Calculated properties

potassium pentavanadate (K$_3$V$_5$O$_{14}$) [No. 2], temperature: 300 | r2SCAN+rVV10 | highest principal lattice thermal conductivity (LTC) at 300 K from an r2SCAN phonon BTE calculation: 0.85 W m⁻¹ K⁻¹ | direction-averaged phonon thermal conductivity of the isotopically pure crystal at 300 K from the Boltzmann transport equation with r2SCAN: 0.72 W m⁻¹ K⁻¹ | τ$_{4ph}$⁻¹/τ$_{tot}$⁻¹ for heat-carrying modes (r2SCAN-BTE, T = 300 K): 10.5 % | phonon mean free path at 50% cumulative lattice thermal conductivity at 300 K (BTE, r2SCAN): 10.4 nm | lattice thermal conductivity along the a axis at 300 K from the Boltzmann transport equation with r2SCAN: 0.80 W m⁻¹ K⁻¹ | κ$_{lat}$,b (300 K, BTE, r2SCAN): 0.77 W m⁻¹ K⁻¹
LaMgO$_6$SrTa [No. 4], temperature: 300 | r²SCAN | highest principal lattice thermal conductivity (LTC) at 300 K from an r2SCAN phonon BTE calculation: 4.01 W m⁻¹ K⁻¹ | direction-averaged phonon thermal conductivity of the isotopically pure crystal at 300 K from the Boltzmann transport equation with r2SCAN: 3.80 W m⁻¹ K⁻¹ | τ$_{4ph}$⁻¹/τ$_{tot}$⁻¹ for heat-carrying modes (r2SCAN-BTE, T = 300 K): 5.6 % | phonon mean free path at 50% cumulative lattice thermal conductivity at 300 K (BTE, r2SCAN): 62.7 nm | lattice thermal conductivity along the a axis at 300 K from the Boltzmann transport equation with r2SCAN: 4.01 W m⁻¹ K⁻¹ | κ$_{lat}$,b (300 K, BTE, r2SCAN): 3.70 W m⁻¹ K⁻¹
AsBO$_5$Pb [No. 144] | r²SCAN | highest principal lattice thermal conductivity (LTC) at 300 K from an r2SCAN phonon BTE calculation: 2.20 W m⁻¹ K⁻¹
GdH$_2$O$_2$Y [No. 122], temperature: 300 | r²SCAN (remark: without scattering by spins) | highest principal lattice thermal conductivity (LTC) at 300 K from an r2SCAN phonon BTE calculation: 20.60 W m⁻¹ K⁻¹ | direction-averaged phonon thermal conductivity of the isotopically pure crystal at 300 K from the Boltzmann transport equation with r2SCAN: 20.68 W m⁻¹ K⁻¹ | lattice thermal conductivity along the a axis at 300 K from the Boltzmann transport equation with r2SCAN: 20.39 W m⁻¹ K⁻¹ | κ$_{lat}$,b (300 K, BTE, r2SCAN): 20.39 W m⁻¹ K⁻¹ | lattice thermal conductivity along [001] at 300 K obtained by solving the BTE with r2SCAN force constants: 20.60 W m⁻¹ K⁻¹
Ag$_3$Cd$_3$Cu$_3$S$_{12}$Sb$_4$ [No. 146], temperature: 300 | r²SCAN | highest principal lattice thermal conductivity (LTC) at 300 K from an r2SCAN phonon BTE calculation: 0.99 W m⁻¹ K⁻¹ | direction-averaged phonon thermal conductivity of the isotopically pure crystal at 300 K from the Boltzmann transport equation with r2SCAN: 0.98 W m⁻¹ K⁻¹ | τ$_{4ph}$⁻¹/τ$_{tot}$⁻¹ for heat-carrying modes (r2SCAN-BTE, T = 300 K): 21.4 % | phonon mean free path at 50% cumulative lattice thermal conductivity at 300 K (BTE, r2SCAN): 57.0 nm | lattice thermal conductivity along the a axis at 300 K from the Boltzmann transport equation with r2SCAN: 0.99 W m⁻¹ K⁻¹ | κ$_{lat}$,b (300 K, BTE, r2SCAN): 0.99 W m⁻¹ K⁻¹
BCoO$_3$ [No. 15] | r²SCAN | highest principal lattice thermal conductivity (LTC) at 300 K from an r2SCAN phonon BTE calculation: 87.72 W m⁻¹ K⁻¹
ordered CuIn$_{0.5}$Al$_{0.5}$SeS [No. 5] | r²SCAN | highest principal lattice thermal conductivity (LTC) at 300 K from an r2SCAN phonon BTE calculation: 5.51 W m⁻¹ K⁻¹
ordered Ga$_{0.125}$Al$_{0.875}$P [No. 216] | r2SCAN+rVV10 | highest principal lattice thermal conductivity (LTC) at 300 K from an r2SCAN phonon BTE calculation: 56.56 W m⁻¹ K⁻¹ | isotope effect P = κ$_{pure}$/κ$_{nat}$ − 1 on the lattice thermal conductivity at 300 K in vdW-corrected r2SCAN: 1.73 %
P$_2$Rb$_4$Se$_9$ [No. 15] | r2SCAN+rVV10 | highest principal lattice thermal conductivity (LTC) at 300 K from an r2SCAN phonon BTE calculation: 0.40 W m⁻¹ K⁻¹
Rb2TiSi3O9 [P63/m] | r²SCAN | highest principal lattice thermal conductivity (LTC) at 300 K from an r2SCAN phonon BTE calculation: 3.33 W m⁻¹ K⁻¹